Calculated properties

DFT (r2SCAN) run on rhombohedral bismuth iron oxide (space group R3c, rhombohedral), -2% biaxial strain in the (0001) plane finished: magnetic moment per atom = 0.00 Bohr magnetons per atom [measured: BiFeO3 (perovskite): saturation moment per atom 0.01 μB (in a saturating field, 5 K, weak ferromagnetism of canted antiferromagnet, epitaxial film, SQUID magnetometry)]
DFT (r2SCAN) run on Co10YLa (space group Pmmm, orthorhombic) finished: magnetic moment per atom = 1.30 Bohr magnetons per atom
hybrid DFT (HSE06) run on MgCs6Ge8 (space group Fmm2, orthorhombic) finished: magnetic moment per atom = 0.00 Bohr magnetons per atom
r2SCAN+U run on Li4PbFeO6 (space group C2) finished: magnetic moment per atom = 0.00 Bohr magnetons per atom
hybrid DFT (HSE06) run on Pt5NiRh4 (space group P3m1, trigonal), on the lattice of Rh4NiCu5 (remark: doubtful) finished: magnetic moment per atom = 0.92 Bohr magnetons per atom
DFT (r2SCAN) run on Ga8MoNb (space group Pm-3m, cubic) finished: magnetic moment per atom = 0.07 Bohr magnetons per atom
DFT (r2SCAN) run on α-zinc pyrovanadate finished: magnetic moment per atom = 0.00 Bohr magnetons per atom
DFT (r2SCAN) run on IrOsRe2 (space group Pmm2, orthorhombic) finished: magnetic moment per atom = 0.00 Bohr magnetons per atom
r2SCAN+D3(BJ)-ATM run on NbVRh2Pt2Zn2 (space group C222) finished: magnetic moment per atom = 0.12 Bohr magnetons per atom
DFT (r2SCAN) run on Pb3Pt2RhCe2Ca (space group Amm2, orthorhombic) finished: magnetic moment per atom = 0.00 Bohr magnetons per atom
DFT (r2SCAN) run on Pb7In8Sr21 (space group Fm-3m, cubic) finished: magnetic moment per atom = 0.03 Bohr magnetons per atom
DFT (r2SCAN) run on BiW5Nb4 (space group P4/m, tetragonal) finished: magnetic moment per atom = 0.00 Bohr magnetons per atom
DFT (r2SCAN) run on Pt12Pd6Rh (space group R-3, rhombohedral) finished: magnetic moment per atom = 0.40 Bohr magnetons per atom
DFT (PBEsol) run on AlNi6Fe5 (space group Immm, orthorhombic), -0.75% uniaxial strain along [001] finished: magnetic moment per atom = 1.28 Bohr magnetons per atom
r2SCAN+U run on W2VAlO8 (space group P2/c, monoclinic) finished: magnetic moment per atom = 0.00 Bohr magnetons per atom
DFT (PBEsol) run on Co5Nb (space group Cmmm, orthorhombic), on the lattice of NbIr5 finished: magnetic moment per atom = 1.05 Bohr magnetons per atom